1. Sc2Zr2N3 [C2/m]: r²SCAN cell volume (Z = 2) 189.6 Å³
2. GeSi5C6 [R3]: LDA cell volume (hexagonal axes) 376.3 Å³, number of formula units Z 3
3. PNO2Cl6 [C2/m]: rev-vdW-DF2 cell volume (Z = 2) 418.9 Å³, volume per atom 20.94 Å³
4. Li4H16As3PC4O12 [P1]: HSE06+D3 cell volume (Z = 1) 409.0 Å³
5. AlMo3 [Fm-3m]: vdW-DF3-opt2 cell volume (Z = 4) 245.0 Å³, volume per atom 15.31 Å³
6. NaH [Fm-3m]: PBE cell volume 112.6 Å³, number of atoms in the cell 8
7. Pb3SnSeTe3 [P4/mmm]: GFN1-xTB (tight binding) cell volume (Z = 1) 223.1 Å³
8. rock-salt germanium carbide [Fm-3m]: PET-OMAD-S (machine-learned potential) cell volume (Z = 4) 81.69 Å³
9. Mg3Zn3S4Se2 [P3m1]: HSE06 cell volume 268.6 Å³, number of formula units Z 1, volume per atom 22.38 Å³
10. La4Co3Ga16 [P4/mmm]: r²SCAN cell volume 432.4 Å³, number of atoms in the cell 23, volume per atom 18.80 Å³
11. CsBiO2 [R-3m]: MACE-MPA-0 (machine-learned potential) cell volume (hexagonal axes) 247.8 Å³, number of atoms in the cell 12
12. LiSc2RuC4 [Immm]: r²SCAN cell volume (16 atoms) 178.6 Å³
13. TaCo [Cmcm]: PBEsol cell volume 328.6 Å³, number of formula units Z 12, volume per atom 13.69 Å³
14. In3AlN4 [P3m1]: PBEsol cell volume 113.6 Å³, number of formula units Z 1
15. La2Pt4CuP3 [P-4m2]: r²SCAN cell volume 179.2 Å³, number of formula units Z 1, volume per atom 17.92 Å³
16. AgCd2AlO4 [I-42m]: r2SCANh cell volume (Z = 2) 227.7 Å³
17. VWB4 [Immm]: HSE06 cell volume 98.18 Å³, number of atoms in the cell 12
18. CuAuInAlTe4 [I-4]: PET-OMAD-S (machine-learned potential) cell volume 475.2 Å³, number of atoms in the cell 16, volume per atom 29.70 Å³
19. Al2GaAs3 [Imm2]: PBE cell volume (Z = 2) 284.6 Å³
20. Ta2Ru2RhCo3 [C2/m]: PET-OMat-S (machine-learned potential) cell volume (16 atoms) 217.1 Å³
21. YLiS2O8 [Amm2]: PET-OMat-S+D3(BJ) (machine-learned potential) cell volume 283.4 Å³, number of atoms in the cell 24
22. cubic barium stannate: PBE0 cell volume (5 atoms) 69.95 Å³
23. calcium iodide [R-3m]: r2SCAN+D3(BJ) cell volume (hexagonal axes) 366.5 Å³, number of formula units Z 3
24. CaAlGa3O7 [P1]: CHGNet 0.3.0 (machine-learned potential) cell volume 329.0 Å³, number of formula units Z 2